## Li2BeSiO4 (C2221)
r²SCAN results
electron density of states mass: 0.58 m_e
effective density of conduction states at 300 K: 1.1e+19 per cm³
distance to the next conduction band: 2.67 eV
hole mass: 2.7 m_e
hole density of states mass: 2.6 m_e
effective density of valence states at 300 K: 1e+20 per cm³

## WNi2Cu (P4/mmm, No. 123)
r²SCAN results
permittivity at 633 nm (ε1): -10
permittivity at 633 nm (ε2): 23

## LuBiO2 (R-3m, No. 166), 300 K
r²SCAN results
frequency below which heat is carried in 100 nm grains (50%): 78 cm-1
frequency below which heat is carried in 100 nm grains (90%): 296 cm-1

## FeV5O12 (P1, No. 1)
r2SCAN+U shifted to the HSE06 gap results
refractive index at 589 nm (at 32° from b): 1.68
refractive index at 589 nm (at 37° from c): 1.94
refractive index at 589 nm (nearly perpendicular to the bc plane): 1.98

## Ca8RhZn2 (C2/m, No. 12)
r²SCAN results
mean Bader charge (Ca): 1.13 e
mean Bader charge (Rh): -3.58 e
mean Bader charge (Zn): -2.75 e

## BaNi(SeO3)2 (Pnma, No. 62)
r2SCAN+U results
largest spin moment within a sphere: 1.72 μB
best other order less best altermagnet: -3.6 meV per magnetic atom

## MgMn3N (Pm-3m)
r²SCAN results
volume: 13.0 Å³ per atom

## (Ta2O5)0.587(ZrO2)0.333(SiO2)0.079 glass
r2SCAN+rVV10 results
remark: a learned potential made the glass
density: 6.871 g/cm³
Young's modulus: 88.532 GPa
mean coordination of the cations: 5.691
mean bond length: 1.979 Å
formation energy: -3.127 eV/atom

## Ga3N2P (P31m), (10-10) surface, 10.2 Å film
PBEsol results
surface energy: 0.60 J/m²

## Cd2(SO4)(OH)2 (C2/c, No. 15), O self-interstitial, defect formation energy minimized over growth conditions
r2SCAN with HSE06 band edges results
formation energy with Fermi level at valence band top (charge +2): 1.79 eV
formation energy with Fermi level at valence band top (charge +1): 1.49 eV
formation energy with Fermi level at valence band top (charge 0): 2.74 eV
formation energy with Fermi level at valence band top (charge -1): 6.36 eV
formation energy with Fermi level at valence band top (charge -2): 9.03 eV

## YPt3P (I4mm, No. 107)
r²SCAN results
density: 13.52 g/cm³
mean distance to the nearest neighbour: 2.425 Å
lattice constant a: 3.982 Å
lattice constant c: 10.92 Å
mean distance from the Y site to its 16 nearest neighbours: 3.207 Å

## NbCrAlC (P63mc, No. 186)
r²SCAN results
plasma frequency: 1.86 eV
rms Fermi velocity: 2.29 ×10⁵ m/s
resistivity times mean free path: 36.3 ×10⁻¹⁶ Ω m²
lowest plasma frequency: 1.35 eV
highest plasma frequency: 2.06 eV
resistivity times mean free path along best axis: 30.9 ×10⁻¹⁶ Ω m²

## BaNi9P5 (P63/mmc, No. 194), (10-11) facet, outermost layer 2 Ni, subsurface 2 P and, on the other side, outermost layer Ni, subsurface P
r²SCAN results
mean surface energy: 1.44 J/m²
mean tensile surface stress averaged over directions: 1.0 N/m

## Ta8MnMo (P-1, No. 2)
HSE06 results
volume: 17.1 Å³ per atom

## Mg3In4Ga (I4/mmm, No. 139)
r²SCAN results
unscreened plasma energy of free electrons: 7.70 eV
least unscreened plasma energy over polarisations: 6.37 eV
lowest plasmon: 11.70 eV
plasmonic quality −ε1/ε2 at 633 nm: 2.0
sunlight absorbed by an opaque piece: 12 %
daylight through a 10 nm film: 14 %

## Na5AuCl4 (I4/mmm, No. 139)
r2SCAN+rVV10 results
hole mass (in the ab plane): 0.45 m_e